Calculated properties

Compound	Theory	Remark	κL(300 K) [W m⁻¹ K⁻¹]
glassy iron-cobalt-boron (58 at.% Fe, 7 at.% Co and 35 at.% B)	DFT (r2SCAN)	a learned potential made the glass; this method failed its lab check	0.87